Calculated properties

GGA-PBE predicts that UMnSbN [P4/nmm] (compare: mixture) has a band gap in PBE of 0.00 eV.
GGA-PBE gives ErInTe2 [R-3m] (compare: elements) (remark: 4f levels left out) a band gap in PBE of 0.09 eV.
GGA-PBE predicts that TiSiS [P4/nmm] (compare: mixture) has a band gap in PBE of 0.00 eV.